- TlCu3S2 [C2/m]: LDA volume of the unit cell (24 atoms) 396.6 Å³
- hexagonal hafnium diboride: PET-OMat-S (machine-learned potential) volume of the unit cell (Z = 1) 29.86 Å³
- Ni2 Si1 V9 [#165]: r2SCAN volume of the unit cell (24 atoms) 301.0 Å³
- Al2 Ta1 Ti1 [#10]: PBEsol volume of the unit cell 66.18 Å³, number of formula units Z 1
- As2 Ga1 In2 P1 [#8]: r2SCAN volume of the unit cell (Z = 2) 306.6 Å³
- Ba2 Bi1 [#139]: PBE volume of the unit cell (Z = 4) 554.6 Å³
- alpha-sodium cobalt oxide: MACE-MPA-0+D3(BJ) (machine-learned potential) volume of the unit cell (hexagonal axes, 12 atoms) 115.4 Å³
- Al1 Ca2 Ga3 [#8]: PET-OMAD-S (machine-learned potential) volume of the unit cell 248.7 Å³, number of formula units Z 2
- ZnGa2S4 [C2/m]: r²SCAN+rVV10 volume of the unit cell 282.2 Å³, number of atoms in the cell 14
- Ge5 Si1 Sn2 [#6]: PBEsol volume of the unit cell (16 atoms) 403.1 Å³
- cubic Ba2BiTaO6 [Fm-3m]: PET-MAD-S 1.6 (machine-learned potential) volume of the unit cell (Z = 4) 635.4 Å³
- Ga2Al3P2Sb3 [R3m]: LDA volume of the unit cell (hexagonal axes) 739.3 Å³, number of formula units Z 3
- Br5 Rh2 Te1 [#2]: r²SCAN+D4 volume of the unit cell 413.1 Å³, number of atoms in the cell 16
- KMg4Sb3 [R-3m]: MACE-MPA-0 (machine-learned potential) volume of the unit cell (hexagonal axes) 742.9 Å³, number of formula units Z 3
- Al2 Ba2 Se5 [#164]: optB88-vdW volume of the unit cell (Z = 1) 283.5 Å³
- Al3 Ga1 La1 [#42]: TM volume of the unit cell (Z = 4) 403.3 Å³, volume per atom 20.17 Å³
- Mg2 S4 Sn1 [#164]: MACE-MPA-0 (machine-learned potential) volume of the unit cell 312.0 Å³, number of atoms in the cell 14
- Al8 Cu1 Rh2 [#12]: r²SCAN+SOC volume of the unit cell (22 atoms) 328.6 Å³
- B2 O5 Pb1 S1 Zr1 [#1]: r2SCAN volume of the unit cell (10 atoms) 140.4 Å³, volume per atom 14.04 Å³
- Mg2 O4 Pt1 [#74]: PET-MAD-S 1.6 (machine-learned potential) volume of the unit cell 310.4 Å³, number of atoms in the cell 28
- Ba1 Ga1 [#166]: BEEF-vdW volume of the unit cell (hexagonal axes, Z = 6) 482.2 Å³
- Cr2 Mo4 Ta3 [#164]: r2SCAN volume of the unit cell 139.0 Å³, number of atoms in the cell 9
- Zr2Au2GaAl [P-6m2]: SG4 volume of the unit cell 106.8 Å³, number of formula units Z 1
- monoclinic hafnium dioxide: vdW-DF2 volume of the unit cell 146.8 Å³, number of atoms in the cell 12
- Ir2 Rh1 [#71]: PBEsol volume of the unit cell 83.08 Å³, number of atoms in the cell 6
- B2 Co1 Ta1 [#62]: PBE volume of the unit cell (16 atoms) 152.8 Å³
- CsRbLi2HfSe4 [P2]: PET-MAD-S 1.6 (machine-learned potential) volume of the unit cell 277.3 Å³, number of atoms in the cell 9
- C4 Hf1 Ti4 [#87]: MACE-MPA-0 (machine-learned potential) volume of the unit cell 211.7 Å³, number of atoms in the cell 18
- Ag1 F1 Pb1 Te1 [#129]: PBEsol volume of the unit cell (Z = 2) 174.3 Å³
- RbTl2NbBr8 [P2/m]: r²SCAN+rVV10 volume of the unit cell 416.3 Å³, number of formula units Z 1
- indium oxide bromide [#59]: r²SCAN+rVV10 volume of the unit cell 127.4 Å³, number of formula units Z 2
- Ba1 Cs1 Sb1 [#215]: r2SCAN volume of the unit cell (Z = 4) 606.8 Å³